As1 Ba2 Sb1 Zn1 (No. 11) by r²SCAN+rVV10 and r²SCAN => hole Fröhlich parameter α_h 0.871, binding energy of the hole polaron 14 meV, polaron-renormalized hole effective mass 0.27 m_e, average LO phonon energy 17 meV
Mo1 S2 Se4 W2 (No. 156) by r²SCAN+rVV10 and r²SCAN => hole Fröhlich parameter α_h 0.021, binding energy of the hole polaron 0.74 meV, polaron-renormalized hole effective mass 0.88 m_e
matsubaraite (Sr4Ti5Si4O22) (No. 12) by r2SCAN meta-GGA => hole Fröhlich parameter α_h 8.34, average LO phonon energy 77 meV
Cs3Mo2O6F3 (P63/mmc) by r2SCAN meta-GGA => hole Fröhlich parameter α_h 14.8, average LO phonon energy 25 meV
strontium calcium oxide (Sr2CaO3) (No. 70) by r2SCAN meta-GGA => hole Fröhlich parameter α_h 4.25, binding energy of the hole polaron 274 meV, polaron-renormalized hole effective mass 4.7 m_e, average LO phonon energy 61 meV
Ba2 P2 S6 (No. 14) by r²SCAN+rVV10 and r²SCAN => hole Fröhlich parameter α_h 3.30, binding energy of the hole polaron 80 meV, polaron-renormalized hole effective mass 4.0 m_e, average LO phonon energy 23 meV
wurtzite AlSb by r²SCAN+rVV10 and r²SCAN => hole Fröhlich parameter α_h 0.138, binding energy of the hole polaron 5.8 meV, polaron-renormalized hole effective mass 0.56 m_e, average LO phonon energy 42 meV
C2H5CdN3O5S (No. 2) by r²SCAN+rVV10 and r²SCAN => hole Fröhlich parameter α_h 13.2, average LO phonon energy 37 meV
Ce1 I4 O12 (No. 86) by r²SCAN+rVV10 and r²SCAN => hole Fröhlich parameter α_h 4.18, binding energy of the hole polaron 230 meV, average LO phonon energy 52 meV
Mg1 P4 Si2 Sr1 (No. 82) by r2SCAN meta-GGA => hole Fröhlich parameter α_h 0.795, binding energy of the hole polaron 29 meV, polaron-renormalized hole effective mass 0.85 m_e, average LO phonon energy 35 meV
barium tantalum oxide (BaTa2O6) (No. 162) by r2SCAN meta-GGA => hole Fröhlich parameter α_h 3.43, binding energy of the hole polaron 227 meV, polaron-renormalized hole effective mass 2.5 m_e, average LO phonon energy 63 meV
titanium platinum indium antimonide (Ti2Pt2InSb) (No. 122) by r2SCAN meta-GGA => hole Fröhlich parameter α_h 0.341, binding energy of the hole polaron 9.6 meV, polaron-renormalized hole effective mass 1.5 m_e, average LO phonon energy 28 meV
B1 F1 O1 (No. 8) by r²SCAN+rVV10 and r²SCAN => hole Fröhlich parameter α_h 2.74, average LO phonon energy 141 meV
CuAl5Te8 (C2) by r²SCAN+rVV10 and r²SCAN => hole Fröhlich parameter α_h 0.475, binding energy of the hole polaron 16 meV, average LO phonon energy 33 meV
Ca3 P14 Si8 (No. 14) by r2SCAN meta-GGA => hole Fröhlich parameter α_h 0.519, binding energy of the hole polaron 15 meV, polaron-renormalized hole effective mass 0.55 m_e, average LO phonon energy 28 meV
CaTi(BO3)2 (R-3) by r2SCAN meta-GGA => hole Fröhlich parameter α_h 3.69, binding energy of the hole polaron 322 meV, average LO phonon energy 85 meV
barium scandium tungsten oxide (Ba3Sc2WO9) (No. 164) by r2SCAN meta-GGA => hole Fröhlich parameter α_h 3.82, binding energy of the hole polaron 282 meV, average LO phonon energy 70 meV